Calculated properties

1. cubic Cl6Cs2NiPd (No. 225): r2SCAN+U+rVV10 magnetic moment 0.00 μB/formula unit
2. tetragonal Cu2IrNi (No. 139): r2SCAN meta-GGA (remark: another spin order may be lower) total magnetic moment 1.28 μB/formula unit
3. orthorhombic Sc2Te3 (No. 71): r2SCAN+rVV10 net moment 0.00 μB/formula unit
4. rhombohedral In2O5Zn2 (No. 160): HSE06 hybrid DFT total spin moment 0.00 μB/formula unit
5. rhombohedral Fe4MgO8Zn (No. 160): r2SCAN+U total spin moment 10.00 μB/formula unit
6. cubic BNi (No. 225): DFT (PBE) total magnetic moment 0.00 μB per formula unit
7. hexagonal AlC2Cr2V (No. 194): r2SCAN meta-GGA total magnetic moment 3.47 μB/formula unit
8. monoclinic CuSiV (No. 15): r2SCAN meta-GGA (remark: the magnetic order is undecided) total spin moment 0.17 μB per formula unit
9. orthorhombic BrCl3Cs2Ge (No. 39): r2SCAN+rVV10 magnetic moment per formula unit 0.00 μB
10. cubic Be2Co (No. 227): r2SCAN meta-GGA total magnetic moment 1.51 μB/formula unit
11. tetragonal Ag16B8BiGa7O32 (No. 82): r2SCANh net moment 0.00 μB/formula unit
12. tetragonal F7RbTl2 (No. 139): r2SCAN meta-GGA magnetic moment 0.00 μB per formula unit
13. NbTa2Fe3 (P4/mmm): mBEEF magnetic moment per formula unit 3.13 μB
14. monoclinic CsCuO (No. 14): r2SCAN+U net magnetic moment 0.00 μB per formula unit
15. K3TlF6 (P21/c): r2SCAN+rVV10 net magnetic moment 0.00 μB per formula unit
16. monoclinic HO2Y (No. 11): r2SCAN meta-GGA net moment 0.00 μB/formula unit